Simulation summary

Calculations on GaMn3NiZn [#38] with DFT (r2SCAN) yield a unit cell volume of 164.8 Å³, a number of atoms in the cell of 12 and a volume per atom of 13.73 Å³. With MACE-MPA-0 (machine-learned potential), we obtain for ZrMn2Ga3 [P4/mmm] (remark: doubtful: it relaxed to a cell whose proportions differ from the given one's by over 8%) a cell volume (Z = 1) of 93.23 Å³. With DFT (PBEsol), we obtain for Cu4Hf3Si4 [#71] a cell volume V (22 atoms) of 314.9 Å³. With AM05, we obtain for CdN2TlY [#25] a unit cell volume (5 atoms) of 108.1 Å³ and a volume per atom of 21.61 Å³. Calculations on high-temperature cubic Ni3Sn with DFT (PBEsol) yield a volume of the unit cell of 199.9 Å³, a number of formula units Z of 4 and a volume per atom of 12.49 Å³. With SevenNet-l3i5 (machine-learned potential), we obtain for Cu3InO2 [#166] a unit cell volume (hexagonal axes) of 278.6 Å³ and a number of atoms in the cell of 18. With r2SCAN+SOC, we obtain for AgCuHf2 [#99] a cell volume (Z = 1) of 71.89 Å³. With DFT (PBEsol), we obtain for AlCu2InTe4 [#82] a volume of the unit cell of 451.6 Å³ and a number of formula units Z of 2. Calculations on AlAsInP [#156] with revPBE+D3(BJ) yield a unit cell volume of 94.62 Å³ and a number of formula units Z of 1. Calculations on AlMg2NaTe4 [#121] with r2SCAN+rVV10 yield a volume of the conventional unit cell (Z = 2) of 535.8 Å³ and a volume per atom of 33.49 Å³. Calculations on O18Pb2Se5V3 [#62] with B3LYP yield a volume of the conventional unit cell (Z = 4) of 1782 Å³. Calculations on Hg4Se3Te [#156] with DFT (r2SCAN) yield a unit-cell volume of 249.3 Å³, a number of atoms in the cell of 8 and a volume per atom of 31.17 Å³. With DFT (r2SCAN), we obtain for Ca3Cr3N5 [#2] a conventional cell volume of 292.6 Å³ and a number of formula units Z of 2. With DFT (r2SCAN), we obtain for Cs2Zn(SO4)2·6H2O Tutton's salt a unit cell volume of 723.5 Å³, a number of atoms in the cell of 62 and a volume per atom of 11.67 Å³. With DFT (PBEsol), we obtain for COTi2 [#164] a volume of the unit cell of 116.9 Å³ and a number of formula units Z of 3. With PBE+U, we obtain for Gd4TbTl3 [#140] a unit cell volume of 948.5 Å³ and a number of atoms in the cell of 32.